According to PBEsol, monoclinic WMoP3Bi (space group Cm) has a conventional cell volume (Z = 2) of 199.6 Å³ and a volume per atom of 16.64 Å³.
According to SevenNet-l3i5 (machine-learned potential), tetragonal MnCo3Al2 (space group P4/mmm) has a cell volume (Z = 1) of 69.29 Å³.
According to r2SCAN+U, trigonal Sr3Mn2HfO9 (space group P-3m1) has a unit cell volume (15 atoms) of 177.8 Å³ and a volume per atom of 11.85 Å³.
According to PBEsol, monoclinic Pb6SSe3Te2 (space group Pm) has a cell volume V (12 atoms) of 354.5 Å³ and a volume per atom of 29.54 Å³.
At the HSE06 level, monoclinic LuAgCu4S4 (space group Pc) shows a conventional cell volume of 357.8 Å³ and a number of formula units Z of 2.
According to LDA, alpha-CaF2 has a unit-cell volume of 154.6 Å³, a number of formula units Z of 4 and a volume per atom of 12.88 Å³.
At the HSE06 level, rhombohedral CdInGaSnO6 (space group R3) shows a cell volume (hexagonal axes, Z = 3) of 350.1 Å³ and a volume per atom of 11.67 Å³.
At the MACE-MPA-0 (machine-learned potential) level, CdZnSiO4 (space group Imma) shows a unit cell volume (28 atoms) of 321.3 Å³.